DFT results

Within r²SCAN shifted to the HSE06 gap + spin-orbit coupling, K2LaAcTe4 [P2/m] is found to have a computed absorption onset relative to the band gap of 0.44 eV, a direct optical absorption onset E_onset at 10 μm⁻¹ of 2.75 eV, a coefficient of direct absorption for 589 nm light of 0.00 per μm and a maximum theoretical PV efficiency for a 0.5-micrometer-thick absorber (direct absorption only) of 10.4 %.

Ti4VN [Cmc2_1] was studied in r2SCAN meta-GGA, where its Curie point Tc equals 548 K, its magnetic transition temperature (MFA) equals 792 K, its paramagnetic Curie–Weiss temperature equals 792 K and its bandwidth of the spin-wave dispersion equals 616 meV.

Within LAK, Be3ScN3 [P6_3/mmc] is found to have a total magnetic moment per atom of 0.00 Bohr magnetons per atom.

CdZn2STe2 [C222] ((001) plane strained biaxially by +2%) was studied in DFT (PBEsol), where its average DOS within approximately ±0.2 eV of the Fermi level equals 0.027 states/eV per atom, its total energy per atom referenced to zero strain equals 4.639 meV atom⁻¹ and its mean in-plane stress (negative in compression) equals 1.508 GPa.

Within r2SCAN meta-GGA, Pr2Al3Ge4 [Cmce] is found to have a reflectance (λ = 450 nm) of 61 %, a reflectance (λ = 550 nm) of 62 %, a reflectance (λ = 633 nm) of 62 % and a reflectance (λ = 650 nm) of 62 %.

Sc4MgAgZn2 [R-3m] was studied in r2SCAN meta-GGA, where its shear modulus μ equals 39.1 GPa, its Young modulus equals 99.6 GPa, its Poisson ratio (ν) equals 0.28, its crystal density equals 4.63 g/cm^3, its hydrostatic bulk modulus equals 73.9 GPa and its elastic anisotropy (universal index) equals 1.2.

HfSeH2 [Pmn21] (+2% uniaxial strain along [100], other dimensions held) was studied in HSE06 hybrid DFT, where its computed minimum direct band gap equals 0.772 eV, its total energy per atom referenced to zero strain equals 3.297 meV atom⁻¹ and its uniaxial normal stress (compression negative) equals 4.587 GPa.

Within r²SCAN+rVV10 with HSE06 band edges, HfSe2/ZrSeS bilayer is found to have an Ec(HfSe2) - Ec(ZrSeS) of 0.112 eV.